At the r2SCAN+D4 level, O4PTb [I4_1/amd] shows a C33 of 386 GPa, a C44 of 76.3 GPa and a C66 of 16.0 GPa.
At the GGA-PBEsol level, Hf2TiSiC4 [P3m1] shows a C33 of 244.1 GPa, a C44 of 34.16 GPa, a VRH Poisson's ratio of 0.369, a longitudinal acoustic velocity (polycrystalline average) of 5.602 km/s, a v_t (polycrystal) of 2.551 km/s and a Debye temperature derived from elastic moduli of 358.7 K.
According to BEEF-vdW, alpha-AgGaO2 [R-3m] has a C33 of 358 GPa, a C44 of 14.9 GPa and a C66 of 66.5 GPa.
According to MS2, orthorhombic Ni2Si has a C33 of 362 GPa, a C44 of 56.2 GPa and a C66 of 72.0 GPa.